Calculations on the Li/InAlP2(110) interface with r²SCAN yield an interfacial energy of -3.55 J m⁻².